Simulation summary

r2SCAN run on IrNb6Sb (Pm-3) finished: plasma frequency = 2.68 eV, rms Fermi velocity = 2.23 ×10⁵ m/s, resistivity times mean free path = 16.5 ×10⁻¹⁶ Ω m²
r2SCAN run on BaLaSn2 (Cmcm) finished: plasma frequency = 1.69 eV, rms Fermi velocity = 2.93 ×10⁵ m/s, resistivity times mean free path = 55.6 ×10⁻¹⁶ Ω m², lowest plasma frequency = 1.43 eV, highest plasma frequency = 1.86 eV, resistivity times mean free path along best axis = 48.0 ×10⁻¹⁶ Ω m²
r2SCAN run on Ag4Al8Ca (I4/mmm) finished: plasma frequency = 4.49 eV, rms Fermi velocity = 7.57 ×10⁵ m/s, resistivity times mean free path = 20.0 ×10⁻¹⁶ Ω m², lowest plasma frequency = 4.45 eV, highest plasma frequency = 4.58 eV, resistivity times mean free path along best axis = 19.0 ×10⁻¹⁶ Ω m²
r2SCAN run on Au7Ga2Zn2 (Imm2) finished: plasma frequency = 6.48 eV, rms Fermi velocity = 10.0 ×10⁵ m/s, resistivity times mean free path = 12.5 ×10⁻¹⁶ Ω m², lowest plasma frequency = 5.46 eV, highest plasma frequency = 7.48 eV, resistivity times mean free path along best axis = 10.1 ×10⁻¹⁶ Ω m²
r2SCAN run on NiZn4Zr (Pmma) finished: plasma frequency = 3.70 eV, rms Fermi velocity = 4.15 ×10⁵ m/s, resistivity times mean free path = 16.0 ×10⁻¹⁶ Ω m², lowest plasma frequency = 2.96 eV, highest plasma frequency = 4.42 eV, resistivity times mean free path along best axis = 11.8 ×10⁻¹⁶ Ω m²
r2SCAN run on Cu2ZnZr2 (P4/mbm) finished: plasma frequency = 2.96 eV, rms Fermi velocity = 2.65 ×10⁵ m/s, resistivity times mean free path = 15.9 ×10⁻¹⁶ Ω m², lowest plasma frequency = 2.07 eV, highest plasma frequency = 4.20 eV, resistivity times mean free path along best axis = 8.08 ×10⁻¹⁶ Ω m²
r2SCAN run on AuNiSc2 (Fm-3m) finished: plasma frequency = 6.14 eV, rms Fermi velocity = 6.03 ×10⁵ m/s, resistivity times mean free path = 8.18 ×10⁻¹⁶ Ω m²
r2SCAN run on HfTaCAs (P63mc) finished: plasma frequency = 2.81 eV, rms Fermi velocity = 5.49 ×10⁵ m/s, resistivity times mean free path = 39.7 ×10⁻¹⁶ Ω m², lowest plasma frequency = 2.71 eV, highest plasma frequency = 2.86 eV, resistivity times mean free path along best axis = 37.6 ×10⁻¹⁶ Ω m²
r2SCAN run on AlPdPt2Zn2Zr3 (Amm2) finished: plasma frequency = 3.56 eV, rms Fermi velocity = 4.10 ×10⁵ m/s, resistivity times mean free path = 17.4 ×10⁻¹⁶ Ω m², lowest plasma frequency = 1.96 eV, highest plasma frequency = 5.33 eV, resistivity times mean free path along best axis = 8.56 ×10⁻¹⁶ Ω m²
r2SCAN run on Ge2Mo3V3 (R32) finished: plasma frequency = 3.01 eV, rms Fermi velocity = 3.49 ×10⁵ m/s, resistivity times mean free path = 19.6 ×10⁻¹⁶ Ω m², lowest plasma frequency = 2.97 eV, highest plasma frequency = 3.07 eV, resistivity times mean free path along best axis = 19.0 ×10⁻¹⁶ Ω m²
r2SCAN run on Ag3Sb (Pmmn) finished: plasma frequency = 3.31 eV, rms Fermi velocity = 6.39 ×10⁵ m/s, resistivity times mean free path = 30.2 ×10⁻¹⁶ Ω m², lowest plasma frequency = 3.02 eV, highest plasma frequency = 3.65 eV, resistivity times mean free path along best axis = 24.4 ×10⁻¹⁶ Ω m²
r2SCAN run on Pt2PdSn (P4/mmm) finished: plasma frequency = 2.31 eV, rms Fermi velocity = 4.29 ×10⁵ m/s, resistivity times mean free path = 41.3 ×10⁻¹⁶ Ω m², lowest plasma frequency = 2.05 eV, highest plasma frequency = 2.43 eV, resistivity times mean free path along best axis = 36.7 ×10⁻¹⁶ Ω m²
r2SCAN run on Sc3Cu8 (C2/m) finished: plasma frequency = 4.01 eV, rms Fermi velocity = 4.38 ×10⁵ m/s, resistivity times mean free path = 14.9 ×10⁻¹⁶ Ω m², lowest plasma frequency = 2.86 eV, highest plasma frequency = 4.67 eV, resistivity times mean free path along best axis = 11.3 ×10⁻¹⁶ Ω m²
r2SCAN run on CuTi3S6 (R-3) finished: plasma frequency = 2.35 eV, rms Fermi velocity = 3.14 ×10⁵ m/s, resistivity times mean free path = 29.5 ×10⁻¹⁶ Ω m², lowest plasma frequency = 1.41 eV, highest plasma frequency = 2.70 eV, resistivity times mean free path along best axis = 22.6 ×10⁻¹⁶ Ω m²
r2SCAN run on AlCaIr2Ti (I-4m2) finished: plasma frequency = 3.41 eV, rms Fermi velocity = 3.94 ×10⁵ m/s, resistivity times mean free path = 17.9 ×10⁻¹⁶ Ω m², lowest plasma frequency = 3.35 eV, highest plasma frequency = 3.53 eV, resistivity times mean free path along best axis = 15.6 ×10⁻¹⁶ Ω m²
r2SCAN run on AlNbTa6 (Pm-3) finished: plasma frequency = 3.02 eV, rms Fermi velocity = 2.90 ×10⁵ m/s, resistivity times mean free path = 16.9 ×10⁻¹⁶ Ω m²
r2SCAN+rVV10 run on Ag2SbSe4Sn (I4/mmm) finished: plasma frequency = 3.84 eV, rms Fermi velocity = 5.79 ×10⁵ m/s, resistivity times mean free path = 19.9 ×10⁻¹⁶ Ω m², lowest plasma frequency = 3.75 eV, highest plasma frequency = 3.88 eV, resistivity times mean free path along best axis = 19.5 ×10⁻¹⁶ Ω m²
r2SCAN run on In4La5 (C2/m) finished: plasma frequency = 1.79 eV, rms Fermi velocity = 2.53 ×10⁵ m/s, resistivity times mean free path = 41.8 ×10⁻¹⁶ Ω m², lowest plasma frequency = 1.60 eV, highest plasma frequency = 1.98 eV, resistivity times mean free path along best axis = 34.3 ×10⁻¹⁶ Ω m²
r2SCAN+rVV10 run on As2Se (P-3m1) finished: plasma frequency = 1.16 eV, rms Fermi velocity = 4.18 ×10⁵ m/s, resistivity times mean free path = 162 ×10⁻¹⁶ Ω m², lowest plasma frequency = 1.05 eV, highest plasma frequency = 1.20 eV, resistivity times mean free path along best axis = 156 ×10⁻¹⁶ Ω m²
r2SCAN run on BaIn2Mg9 (I41/amd) finished: plasma frequency = 2.98 eV, rms Fermi velocity = 4.16 ×10⁵ m/s, resistivity times mean free path = 25.5 ×10⁻¹⁶ Ω m², lowest plasma frequency = 2.58 eV, highest plasma frequency = 3.64 eV, resistivity times mean free path along best axis = 18.5 ×10⁻¹⁶ Ω m²
r2SCAN run on BiLaRh3 (Imma) finished: plasma frequency = 3.47 eV, rms Fermi velocity = 4.75 ×10⁵ m/s, resistivity times mean free path = 20.4 ×10⁻¹⁶ Ω m², lowest plasma frequency = 3.03 eV, highest plasma frequency = 3.90 eV, resistivity times mean free path along best axis = 17.9 ×10⁻¹⁶ Ω m²
r2SCAN run on Al3V4 (I4/mmm) finished: plasma frequency = 3.95 eV, rms Fermi velocity = 4.10 ×10⁵ m/s, resistivity times mean free path = 13.5 ×10⁻¹⁶ Ω m², lowest plasma frequency = 1.90 eV, highest plasma frequency = 4.64 eV, resistivity times mean free path along best axis = 9.69 ×10⁻¹⁶ Ω m²
r2SCAN run on Ba2AgIn3Sn4 (P-4m2) finished: plasma frequency = 4.22 eV, rms Fermi velocity = 7.87 ×10⁵ m/s, resistivity times mean free path = 24.9 ×10⁻¹⁶ Ω m², lowest plasma frequency = 1.33 eV, highest plasma frequency = 5.09 eV, resistivity times mean free path along best axis = 17.6 ×10⁻¹⁶ Ω m²
r2SCAN run on C3Mn4Ni3Sc2 (C2/c) finished: plasma frequency = 1.44 eV, rms Fermi velocity = 1.49 ×10⁵ m/s, resistivity times mean free path = 41.3 ×10⁻¹⁶ Ω m², lowest plasma frequency = 1.17 eV, highest plasma frequency = 1.56 eV, resistivity times mean free path along best axis = 35.4 ×10⁻¹⁶ Ω m²